When a neutral O-site vacancy (on the site with bonds of Al 1.75, Al 1.87, Al 1.87 Å) in θ-aluminum(III) oxide (charge state 0) is calculated with CCSD(T) embedded in RPA+ (remark: this method missed its lab check), the formation energy (against half a free O2 molecule) is 7.36 eV. When a neutral Cl-site vacancy in rock salt rubidium chloride (charge state 0, unpaired electrons: 1) is calculated with r2SCAN (remark: this method missed its lab check), the formation energy (against half a free Cl2 molecule) is 4.78 eV. We ran r2SCAN on Mg on the Ti site in a-Ti–O (33.3 at.% Ti and 66.7 at.% O) (mean over sites, Fermi level at the valence band's top, against hcp Mg and ω-Ti) (remark: the same calculation in HSE06 failed its lab check; a learned potential made the glass) and found that its formation energy (charge 0) is 4.62 eV, its formation energy (charge -1) is 6.01 eV and its formation energy (charge -2) is 6.64 eV. We ran r2SCAN on S on O's site in amorphous Zr2Al2O7 (mean over sites, Fermi level at the valence band's top, against orthorhombic S8 and O2 molecules) (remark: the same calculation in HSE06 failed its lab check; a learned potential made the glass) and found that its formation energy (charge +2) is 1.28 eV, its formation energy (charge +1) is 3.00 eV, its formation energy (charge 0) is 3.83 eV and its formation energy (charge -1) is 7.55 eV.